Simulation summary

Within r2SCAN+rVV10, orthorhombic AuIn2Te (space group Pmn21, #31) is found to have a unit cell volume of 217.4 Å³ and a number of atoms in the cell of 8.

VWMoSi6 (space group Fmm2) was studied in PBEsol, where its unit cell volume equals 471.4 Å³, its number of atoms in the cell equals 36 and its volume per atom equals 13.09 Å³.

3R β-CuCNS (space group R3m) was studied in r2SCAN, where its unit cell volume (hexagonal axes, 12 atoms) equals 203.5 Å³.

tetragonal W2SO5 (space group P4mm, #99) was studied in PBEsol, where its unit cell volume equals 140.7 Å³ and its number of atoms in the cell equals 8.

Within WC, monoclinic K2H2S (space group C2/c, #15) is found to have a unit cell volume (Z = 4) of 394.1 Å³ and a volume per atom of 19.70 Å³.

Within r2SCAN, AuCu3-type ThSn3 is found to have a unit cell volume of 106.7 Å³, a number of atoms in the cell of 4 and a volume per atom of 26.67 Å³.

Rb3MnBr5 (space group I4/mcm) was studied in r2SCAN, where its unit cell volume equals 1296 Å³ and its number of atoms in the cell equals 36.

Within r2SCAN, RuIr (space group R-3m) is found to have a unit cell volume (hexagonal axes, 24 atoms) of 332.4 Å³.

Within r2SCAN, Rb3CrO3F3 (space group R3) is found to have a unit cell volume (hexagonal axes) of 534.2 Å³ and a number of atoms in the cell of 30.

orthorhombic TiCrMo (space group Imma, #74) was studied in HSE06, where its unit cell volume (Z = 4) equals 177.3 Å³.

Within PBEsol, monoclinic V2TiMoSi4 (space group Pm, #6) is found to have a unit cell volume (8 atoms) of 108.3 Å³ and a volume per atom of 13.53 Å³.

SrCdGe2O6 (space group R3) was studied in r2SCAN, where its unit cell volume (hexagonal axes, 30 atoms) equals 360.6 Å³.

Within r2SCAN, tetragonal SrAuIn2Ge (space group I4mm, #107) is found to have a unit cell volume of 246.6 Å³ and a number of formula units Z of 2.

FeIrO4 (space group I41md) was studied in r2SCAN+rVV10, where its unit cell volume (Z = 4) equals 245.3 Å³.

Within PBEsol, triclinic CdHg5S2Se4 (space group P1, #1) is found to have a unit cell volume (Z = 1) of 332.0 Å³ and a volume per atom of 27.67 Å³.

tetragonal PbTiSe3 (space group P4mm, #99) was studied in r2SCAN, where its unit cell volume (Z = 1) equals 142.5 Å³.